DFT results

1. ErGa (Cmcm): r2SCAN shear modulus 50.9 GPa, Young's modulus 125 GPa, Poisson ratio 0.23, density 8.59 g/cm³, hydrostatic bulk modulus 76.5 GPa, universal anisotropy index 0.37
2. ordered Ga0.25Al0.75N (P-43m), neutral N vacancy, N-rich regime: r2SCAN unrelaxed formation energy 5.89 eV, change of net moment 1 μB
3. Sn4Rh (I41/acd): r2SCAN interband ε2 (0.5 eV) 73, interband ε2 (0.75 eV) 62, interband ε2 (1 eV) 43, interband ε2 (1.25 eV) 38, interband ε2 (1.5 eV) 34, interband ε2 (2 eV) 31
4. Y4BiS3 (I4/mmm): HSEsol lowest optical phonon at the zone centre (negative if imaginary) 56.73 cm⁻¹
5. Ga3AlN2P2 (P3m1): r2SCAN (remark: doubtful: differences from other cells or methods may come from unequal k-meshes, smearings or other settings) lowest optical phonon at the zone centre (negative if imaginary) 69.57 cm⁻¹
6. CuLiCO3 (P21/c), Li vacancy, under the most favorable growth conditions for the defect: r2SCAN with HSE06 band edges (remark: further charges may be stable) formation energy with Fermi level in mid gap -0.77 eV
7. Ac2CdMnO6 (C2/m): r2SCAN+U shifted to the HSE06 gap refractive index at long wavelengths 2.26, electronic permittivity 5.09, refractive index at 589 nm 2.35, birefringence at long wavelengths 0.034, birefringence at 589 nm 0.040, Abbe number 16
8. PrRbSiTe4 (P21/m): r2SCAN+rVV10 electron mass (along b) 0.39 m_e, electron mass (at 4° from a) 0.67 m_e, electron mass (at 4° from the normal to the ab plane) 6.3 m_e
9. ordered Hf0.5Zr0.5O2 (Pc), Al substituting for Hf complexed with Al substituting for Zr, chemically ordered alloy: HSE06 (remark: the host may rearrange around Al_Hf–Al_Zr(0)) binding energy (positive if they attract) (between neutral defects) 1.13 eV
10. sodium monoxide (Fm-3m): revTPSS lattice constant a 5.560 Å [experiment: a = 5.561 Å (antifluorite)]
11. VAl4O7 (Cmcm): r2SCAN+U rms displacement along one axis at 298 K (Al) 0.068 Å, rms displacement along one axis at 298 K (V) 0.071 Å, rms displacement along one axis at 298 K (O) 0.083 Å
12. NiCoCrO4 (P4122): r2SCAN+U quadrupole coupling size (Co) 153 MHz, highest NQR line (Co) 32.4 MHz, field gradient Vzz (Cr) -0.77 ×10²¹ V/m², field gradient's asymmetry (Cr) 0.82, quadrupole coupling size (Cr) 2.79 MHz, highest NQR line (Cr) 1.54 MHz
13. CrPdSe4 (P2/m), antiferromagnetic order between adjacent (001) planes: rev-vdW-DF2 density 6.523 g/cm³, mean distance to the nearest neighbour 2.492 Å
14. WTaB (Cmcm): r2SCAN computed band gap 0.00 eV
15. Ni12TaSi3 (P4/mmm): r2SCAN width of hyperbolic range 0.00 eV, mean interband ε2 from 800 to 2500 nm 48
16. Co3FeP4O16 (Pm): r2SCAN+U magnetisation 0.043 T